{"formula": "MnFePt2Ni8", "sg": "C2/m", "xc": "PET-OMat-S (machine-learned potential)", "cell volume V [Å³]": 286.4, "number of atoms in the cell": 24, "volume per atom [Å³]": 11.93}
{"formula": "In2GaP2As", "sg": "P3m1", "xc": "GGA-PBE", "volume of the unit cell [Å³]": 153.3, "number of atoms in the cell": 6}
{"formula": "CdZr(AsO4)2", "sg": "I-4m2", "xc": "r²SCAN", "volume of the unit cell (24 atoms) [Å³]": 293.8}
{"formula": "CaIrAl4Si2", "sg": "P4/mmm", "xc": "HSE", "volume of the unit cell [Å³]": 143.4, "number of atoms in the cell": 8}
{"formula": "AuCu2GaTe4", "sg": "Amm2", "xc": "r²SCAN", "cell volume (Z = 2) [Å³]": 436.7}
{"formula": "PdAuIn4Sb4", "sg": "C222", "xc": "MACE-MPA-0 (machine-learned potential)", "unit-cell volume (20 atoms) [Å³]": 517.2, "volume per atom [Å³]": 25.86}
{"formula": "C15 Laves phase BaPd2", "sg": "Fd-3m", "xc": "r²SCAN+rVV10", "unit cell volume (24 atoms) [Å³]": 506.4}
{"formula": "Ba3Mg3In2Ga", "sg": "P-62m", "xc": "SevenNet-0 (machine-learned potential)", "volume of the conventional unit cell [Å³]": 297.0, "number of atoms in the cell": 9}
{"formula": "AgGaSeS", "sg": "I212121", "xc": "PET-MAD-S 1.6 (machine-learned potential)", "volume of the conventional unit cell (Z = 4) [Å³]": 369.3}
{"formula": "KAgSnCl6", "sg": "P312", "xc": "GGA-PBEsol", "unit cell volume (Z = 1) [Å³]": 265.1}
{"formula": "PdAg6", "sg": "R-3m", "xc": "GGA-PBEsol", "cell volume (hexagonal axes) [Å³]": 344.6, "number of formula units Z": 3}
{"formula": "Sc2Ge2Se5", "sg": "P-3m1", "xc": "LDA", "unit cell volume [Å³]": 199.5, "number of atoms in the cell": 9, "volume per atom [Å³]": 22.17}
{"formula": "NaCoCl3", "sg": "Cmc21", "xc": "rev-vdW-DF2", "unit cell volume (Z = 4) [Å³]": 480.9}
{"formula": "Hf6MoZn5", "sg": "Cmmm", "xc": "r²SCAN", "unit-cell volume (24 atoms) [Å³]": 428.4, "volume per atom [Å³]": 17.85}
{"formula": "Sn4SeS3", "sg": "Cm", "xc": "rev-vdW-DF2", "cell volume V [Å³]": 400.0, "number of formula units Z": 2}
{"formula": "Pt4SnSi3S4", "sg": "P1", "xc": "PET-MAD-S 1.6 (machine-learned potential)", "unit cell volume [Å³]": 206.7, "number of formula units Z": 1, "volume per atom [Å³]": 17.22}
{"formula": "Hf2Fe3Sb2", "sg": "R3m", "xc": "GGA-PBE", "cell volume V (hexagonal axes) [Å³]": 345.9, "number of formula units Z": 3, "volume per atom [Å³]": 16.47}
{"formula": "HfAg5", "sg": "P4/mmm", "xc": "GGA-PBEsol", "volume of the conventional unit cell [Å³]": 104.0, "number of atoms in the cell": 6}
{"formula": "V3Mo5", "sg": "P4/mmm", "xc": "r²SCAN", "cell volume (8 atoms) [Å³]": 117.1}
{"formula": "ordered Sn0.6Ge0.4O2", "sg": "P42/mnm", "xc": "r²SCAN", "cell volume V (30 atoms) [Å³]": 328.5}
{"formula": "PbHgSSe", "sg": "Pmm2", "xc": "GGA-PBEsol", "volume of the unit cell [Å³]": 101.1, "number of atoms in the cell": 4}
{"formula": "rock-salt sodium hydride", "xc": "r²SCAN+D3(BJ)", "cell volume V [Å³]": 106.9, "number of atoms in the cell": 8}
{"formula": "wurtzite CdTe", "sg": "P63mc", "xc": "r²SCAN", "cell volume V [Å³]": 141.5, "number of atoms in the cell": 4}
{"formula": "Ga2GeSb", "sg": "Cm", "xc": "r²SCAN+rVV10", "unit cell volume (160 atoms) [Å³]": 3962}